Y2GaGe2 [C2/m] by HSEsol → cell volume (Z = 2) 208.4 Å³
C₇H₆OS [P-1] by r2SCAN+rVV10 → volume of the unit cell (60 atoms) 590.4 Å³
Zn₂HgTe₃ [P3m1] by r²SCAN → volume of the conventional unit cell (Z = 1) 184.7 Å³
rosiaite-type nickel antimonate [P-31m] by r²SCAN → unit cell volume (9 atoms) 102.3 Å³, volume per atom 11.37 Å³